{"compound": "Hf-Nb compound HfNb3", "space_group": "Immm, no. 71", "method": "DFT-r2SCAN", "interband part of Im ε(ω) at a photon energy of 3 eV": 16, "interband part of Im ε(ω) at a photon energy of 5 eV": 15}
{"compound": "Ba2NiPdIn4", "space_group": "Amm2", "method": "DFT-r2SCAN", "interband part of Im ε(ω) at a photon energy of 3 eV": 11, "interband part of Im ε(ω) at a photon energy of 5 eV": 5.1}
{"compound": "Ba-Sc-Bi compound BaScBi2", "space_group": "C2/m, no. 12", "method": "r2SCAN+rVV10", "interband part of Im ε(ω) at a photon energy of 0.5 eV": 8.2, "interband part of Im ε(ω) at a photon energy of 0.75 eV": 3.6, "interband part of Im ε(ω) at a photon energy of 1 eV": 4.2, "interband part of Im ε(ω) at a photon energy of 1.25 eV": 6.1, "interband part of Im ε(ω) at a photon energy of 1.5 eV": 9.6, "interband part of Im ε(ω) at a photon energy of 2 eV": 11}
{"compound": "Fe2Ir3Zn", "space_group": "P4/mmm", "method": "DFT-r2SCAN", "interband part of Im ε(ω) at a photon energy of 3 eV": 23, "interband part of Im ε(ω) at a photon energy of 5 eV": 7.8}
{"compound": "Sr-Ca-Al compound SrCa2Al6", "space_group": "P6/mmm, no. 191", "method": "DFT-r2SCAN", "interband part of Im ε(ω) at a photon energy of 0.5 eV": 21, "interband part of Im ε(ω) at a photon energy of 0.75 eV": 5.8, "interband part of Im ε(ω) at a photon energy of 1 eV": 3.7, "interband part of Im ε(ω) at a photon energy of 1.25 eV": 5.8, "interband part of Im ε(ω) at a photon energy of 1.5 eV": 20, "interband part of Im ε(ω) at a photon energy of 2 eV": 19}
{"compound": "Sr-Pd-Pt compound Sr6PdPt", "space_group": "Amm2, no. 38", "method": "r2SCAN+rVV10", "interband part of Im ε(ω) at a photon energy of 0.5 eV": 65, "interband part of Im ε(ω) at a photon energy of 0.75 eV": 47, "interband part of Im ε(ω) at a photon energy of 1 eV": 29, "interband part of Im ε(ω) at a photon energy of 1.25 eV": 18, "interband part of Im ε(ω) at a photon energy of 1.5 eV": 15, "interband part of Im ε(ω) at a photon energy of 2 eV": 7.8}
{"compound": "lithium samarium germanide Li8Sm7Ge10", "space_group": "Cmmm, no. 65", "method": "DFT-r2SCAN", "interband part of Im ε(ω) at a photon energy of 3 eV": 14, "interband part of Im ε(ω) at a photon energy of 5 eV": 9.0}
{"compound": "La3Pd4Cu2", "space_group": "C2/m", "method": "DFT-r2SCAN", "interband part of Im ε(ω) at a photon energy of 3 eV": 14, "interband part of Im ε(ω) at a photon energy of 5 eV": 6.4}
{"compound": "Ta-Nb-Au compound Ta2NbAu", "space_group": "P4/mmm, no. 123", "method": "DFT-r2SCAN", "interband part of Im ε(ω) at a photon energy of 0.5 eV": 93, "interband part of Im ε(ω) at a photon energy of 0.75 eV": 50, "interband part of Im ε(ω) at a photon energy of 1 eV": 36, "interband part of Im ε(ω) at a photon energy of 1.25 eV": 37, "interband part of Im ε(ω) at a photon energy of 1.5 eV": 30, "interband part of Im ε(ω) at a photon energy of 2 eV": 21}
{"compound": "Ti-Nb-Pd-Al compound TiNbPdAl", "space_group": "P4mm, no. 99", "method": "DFT-r2SCAN", "interband part of Im ε(ω) at a photon energy of 0.5 eV": 76, "interband part of Im ε(ω) at a photon energy of 0.75 eV": 57, "interband part of Im ε(ω) at a photon energy of 1 eV": 43, "interband part of Im ε(ω) at a photon energy of 1.25 eV": 38, "interband part of Im ε(ω) at a photon energy of 1.5 eV": 35, "interband part of Im ε(ω) at a photon energy of 2 eV": 23}
{"compound": "Zr-Sn-Bi compound Zr6SnBi", "space_group": "Pm-3, no. 200", "method": "DFT-r2SCAN", "interband part of Im ε(ω) at a photon energy of 0.5 eV": 82, "interband part of Im ε(ω) at a photon energy of 0.75 eV": 55, "interband part of Im ε(ω) at a photon energy of 1 eV": 33, "interband part of Im ε(ω) at a photon energy of 1.25 eV": 29, "interband part of Im ε(ω) at a photon energy of 1.5 eV": 21, "interband part of Im ε(ω) at a photon energy of 2 eV": 19}
{"compound": "cerium cobalt silicide CeCo2Si2", "space_group": "I4/mmm, no. 139", "method": "DFT-r2SCAN", "interband part of Im ε(ω) at a photon energy of 3 eV": 8.8, "interband part of Im ε(ω) at a photon energy of 5 eV": 7.9}
{"compound": "Sn4As3Se", "space_group": "Cmmm, no. 65", "method": "r2SCAN+rVV10", "interband part of Im ε(ω) at a photon energy of 0.5 eV": 141, "interband part of Im ε(ω) at a photon energy of 0.75 eV": 36, "interband part of Im ε(ω) at a photon energy of 1 eV": 8.5, "interband part of Im ε(ω) at a photon energy of 1.25 eV": 7.0, "interband part of Im ε(ω) at a photon energy of 1.5 eV": 14, "interband part of Im ε(ω) at a photon energy of 2 eV": 47}
{"compound": "LaAg8Ga4", "space_group": "I4/mmm", "method": "DFT-r2SCAN", "interband part of Im ε(ω) at a photon energy of 0.5 eV": 72, "interband part of Im ε(ω) at a photon energy of 0.75 eV": 56, "interband part of Im ε(ω) at a photon energy of 1 eV": 43, "interband part of Im ε(ω) at a photon energy of 1.25 eV": 46, "interband part of Im ε(ω) at a photon energy of 1.5 eV": 31, "interband part of Im ε(ω) at a photon energy of 2 eV": 18}
{"compound": "AsTe5", "space_group": "Cmmm, no. 65", "method": "r2SCAN+rVV10", "interband part of Im ε(ω) at a photon energy of 3 eV": 5.3, "interband part of Im ε(ω) at a photon energy of 5 eV": 1.6}
{"compound": "strontium palladium gold silicide Sr2Pd3AuSi4", "space_group": "P-4m2, no. 115", "method": "DFT-r2SCAN", "interband part of Im ε(ω) at a photon energy of 3 eV": 8.2, "interband part of Im ε(ω) at a photon energy of 5 eV": 5.9}
{"compound": "calcium silver phosphide Ca6Ag16P", "space_group": "Im-3m, no. 229", "method": "DFT-r2SCAN", "interband part of Im ε(ω) at a photon energy of 0.5 eV": 91, "interband part of Im ε(ω) at a photon energy of 0.75 eV": 50, "interband part of Im ε(ω) at a photon energy of 1 eV": 39, "interband part of Im ε(ω) at a photon energy of 1.25 eV": 32, "interband part of Im ε(ω) at a photon energy of 1.5 eV": 21, "interband part of Im ε(ω) at a photon energy of 2 eV": 9.2}
{"compound": "Nb-V-Ru compound Nb2VRu3", "space_group": "P4/mmm, no. 123", "method": "DFT-r2SCAN", "interband part of Im ε(ω) at a photon energy of 3 eV": 30, "interband part of Im ε(ω) at a photon energy of 5 eV": 16}
{"compound": "Mg-Ag-Sn compound Mg14AgSn", "space_group": "P4/mmm, no. 123", "method": "DFT-r2SCAN", "interband part of Im ε(ω) at a photon energy of 3 eV": 3.8, "interband part of Im ε(ω) at a photon energy of 5 eV": 0.92}
{"compound": "Nb-Pd-Zn compound NbPd2Zn", "space_group": "P4/mmm, no. 123", "method": "DFT-r2SCAN", "interband part of Im ε(ω) at a photon energy of 0.5 eV": 45, "interband part of Im ε(ω) at a photon energy of 0.75 eV": 41, "interband part of Im ε(ω) at a photon energy of 1 eV": 38, "interband part of Im ε(ω) at a photon energy of 1.25 eV": 35, "interband part of Im ε(ω) at a photon energy of 1.5 eV": 32, "interband part of Im ε(ω) at a photon energy of 2 eV": 20}
{"compound": "Y-Ir-In-Sn compound Y3Ir3In2Sn", "space_group": "Amm2, no. 38", "method": "DFT-r2SCAN", "interband part of Im ε(ω) at a photon energy of 0.5 eV": 59, "interband part of Im ε(ω) at a photon energy of 0.75 eV": 48, "interband part of Im ε(ω) at a photon energy of 1 eV": 36, "interband part of Im ε(ω) at a photon energy of 1.25 eV": 25, "interband part of Im ε(ω) at a photon energy of 1.5 eV": 21, "interband part of Im ε(ω) at a photon energy of 2 eV": 11}
{"compound": "Sc5Ru6Si", "space_group": "Immm", "method": "DFT-r2SCAN", "interband part of Im ε(ω) at a photon energy of 3 eV": 15, "interband part of Im ε(ω) at a photon energy of 5 eV": 16}
{"compound": "magnesium scandium tantalum nitride Mg2ScTa3N6", "space_group": "C2/m, no. 12", "method": "DFT-r2SCAN", "interband part of Im ε(ω) at a photon energy of 0.5 eV": 14, "interband part of Im ε(ω) at a photon energy of 0.75 eV": 13, "interband part of Im ε(ω) at a photon energy of 1 eV": 13, "interband part of Im ε(ω) at a photon energy of 1.25 eV": 18, "interband part of Im ε(ω) at a photon energy of 1.5 eV": 7.9, "interband part of Im ε(ω) at a photon energy of 2 eV": 2.8}
{"compound": "TaNi4Au", "space_group": "F-43m", "method": "DFT-r2SCAN", "interband part of Im ε(ω) at a photon energy of 0.5 eV": 104, "interband part of Im ε(ω) at a photon energy of 0.75 eV": 83, "interband part of Im ε(ω) at a photon energy of 1 eV": 56, "interband part of Im ε(ω) at a photon energy of 1.25 eV": 51, "interband part of Im ε(ω) at a photon energy of 1.5 eV": 39, "interband part of Im ε(ω) at a photon energy of 2 eV": 21}